Calculated properties

Formula & Space group & System & Method & Remark & Net magnetic moment [μB per atom] \\
\hline
Ni$_2$MnS$_6$ & C2/m & nanosheet, 2 layers & DFT (r2SCAN) & - & 0.33 \\
Sc8IrCu2 & C2/m & - & DFT (r2SCAN) & - & 0.00 \\
MnSr$_8$Ba$_7$O$_{16}$ & C2/m & - & DFT (r2SCAN) & the magnetic order is undecided & 0.16 \\
Ga$_4$Mn$_3$ & C2/m & - & DFT (r2SCAN) & the magnetic order is undecided & 0.00 \\
Bi$_2$FeBa$_3$O$_9$ & P$\bar{3}$m1 & +6.75% shear strain between [11-20] and [1-100] & HISS & - & 0.31 \\
Cr2Ir3Rh9Pd2 & Fmm2 & - & DFT-PBEsol & doubtful & 0.05 \\
NpMoO$_6$H$_2$ & P$\bar{1}$ & - & DFT (r2SCAN) & - & 0.30 \\
AgTlVF6 & F-43m & - & DFT (LDA) & - & 0.11 \\
Cs2Pt3Se4 & Fmmm & - & hybrid DFT (HSE06) & - & 0.00 \\
zirconium orthogermanate & I4$_1$/a & - & r2SCAN+rVV10 & - & 0.00 \\
C$_{11}$H$_{10}$BN$_2$F$_3$ & P1 & - & r2SCAN+rVV10 & - & 0.00 \\
Cu$_2$Pd$_2$Ag$_4$Fe & Cm & - & OFR2 & - & 0.38 \\